Calculated properties

Calculations on Ti$_2$SnN (#194) (-1% (0001) biaxial strain) with PBEsol+DMFT yield an electronic heat capacity coefficient γ of 10.416 mJ/(mol K²).

Calculations on BeZnSn$_2$As$_4$ (#121) with r2SCAN meta-GGA yield a vibrational entropy (50 K) of 31.2 J/(mol K), a vibrational entropy (100 K) of 90.4 J/(mol K), a vibrational entropy (200 K) of 189.6 J/(mol K), a vibrational entropy (298 K) of 259.2 J/(mol K), a vibrational entropy (600 K) of 391.2 J/(mol K) and a vibrational entropy (1000 K) of 492.0 J/(mol K).